Formula, Space group, Method, Result
Sr2RhCu3Sb4, P-4m2, r²SCAN, free-carrier plasma frequency 3.70 eV; Fermi-surface rms average of vF 5.70 ×10⁵ m/s; product of electrical resistivity ρ and carrier mean free path λ 22.7 ×10⁻¹⁶ Ω m²; minimum plasma energy ħω_p 2.20 eV; maximum Drude plasma frequency 4.26 eV; resistivity × MFP along the best axis 17.7 ×10⁻¹⁶ Ω m²
LaCrFe₁₁, Imm2, r²SCAN, free-carrier plasma frequency 2.75 eV; Fermi-surface rms average of vF 2.53 ×10⁵ m/s; product of electrical resistivity ρ and carrier mean free path λ 22.2 ×10⁻¹⁶ Ω m²; minimum plasma energy ħω_p 2.60 eV; maximum Drude plasma frequency 2.99 eV; resistivity × MFP along the best axis 20.2 ×10⁻¹⁶ Ω m²
SrLaGaGe, Amm2, r²SCAN, free-carrier plasma frequency 1.89 eV; Fermi-surface rms average of vF 3.59 ×10⁵ m/s; product of electrical resistivity ρ and carrier mean free path λ 51.5 ×10⁻¹⁶ Ω m²; minimum plasma energy ħω_p 1.52 eV; maximum Drude plasma frequency 2.18 eV; resistivity × MFP along the best axis 41.7 ×10⁻¹⁶ Ω m²
Ca5Au6, Immm, r²SCAN, free-carrier plasma frequency 4.20 eV; Fermi-surface rms average of vF 5.73 ×10⁵ m/s; product of electrical resistivity ρ and carrier mean free path λ 17.4 ×10⁻¹⁶ Ω m²; minimum plasma energy ħω_p 3.91 eV; maximum Drude plasma frequency 4.48 eV; resistivity × MFP along the best axis 16.3 ×10⁻¹⁶ Ω m²
La₆CoCu₂, P2₁/c, r²SCAN, free-carrier plasma frequency 1.96 eV; Fermi-surface rms average of vF 2.16 ×10⁵ m/s; product of electrical resistivity ρ and carrier mean free path λ 30.1 ×10⁻¹⁶ Ω m²; minimum plasma energy ħω_p 1.76 eV; maximum Drude plasma frequency 2.18 eV; resistivity × MFP along the best axis 24.5 ×10⁻¹⁶ Ω m²
Cu4ScSe4, I-42m, r²SCAN, free-carrier plasma frequency 2.41 eV; Fermi-surface rms average of vF 2.89 ×10⁵ m/s; product of electrical resistivity ρ and carrier mean free path λ 25.5 ×10⁻¹⁶ Ω m²; minimum plasma energy ħω_p 2.40 eV; maximum Drude plasma frequency 2.41 eV; resistivity × MFP along the best axis 25.5 ×10⁻¹⁶ Ω m²
CaAc₂Si₂, P4/mbm, r²SCAN, free-carrier plasma frequency 2.10 eV; Fermi-surface rms average of vF 4.50 ×10⁵ m/s; product of electrical resistivity ρ and carrier mean free path λ 52.3 ×10⁻¹⁶ Ω m²; minimum plasma energy ħω_p 2.00 eV; maximum Drude plasma frequency 2.15 eV; resistivity × MFP along the best axis 51.5 ×10⁻¹⁶ Ω m²
CaSc2In2, P4/mbm, r²SCAN, free-carrier plasma frequency 2.78 eV; Fermi-surface rms average of vF 3.75 ×10⁵ m/s; product of electrical resistivity ρ and carrier mean free path λ 25.8 ×10⁻¹⁶ Ω m²; minimum plasma energy ħω_p 2.27 eV; maximum Drude plasma frequency 3.59 eV; resistivity × MFP along the best axis 17.0 ×10⁻¹⁶ Ω m²
HfNbSn, I4mm, r²SCAN, free-carrier plasma frequency 2.23 eV; Fermi-surface rms average of vF 2.75 ×10⁵ m/s; product of electrical resistivity ρ and carrier mean free path λ 28.7 ×10⁻¹⁶ Ω m²; minimum plasma energy ħω_p 1.55 eV; maximum Drude plasma frequency 2.51 eV; resistivity × MFP along the best axis 22.9 ×10⁻¹⁶ Ω m²
La₂RuSe, P4mm, r²SCAN+rVV10, free-carrier plasma frequency 2.12 eV; Fermi-surface rms average of vF 4.70 ×10⁵ m/s; product of electrical resistivity ρ and carrier mean free path λ 54.4 ×10⁻¹⁶ Ω m²; minimum plasma energy ħω_p 1.82 eV; maximum Drude plasma frequency 2.26 eV; resistivity × MFP along the best axis 50.8 ×10⁻¹⁶ Ω m²
HfRuSb, F-43m, r²SCAN, free-carrier plasma frequency 4.18 eV; Fermi-surface rms average of vF 3.57 ×10⁵ m/s; product of electrical resistivity ρ and carrier mean free path λ 10.5 ×10⁻¹⁶ Ω m²